Mn₁₄CrCo (P4/mmm), under 16 GPa pressure by MEAM (force field) => volume 11.3 Å³ per atom
PoTe (P2) by r²SCAN+rVV10 => magnetic moment 0.00 μB per atom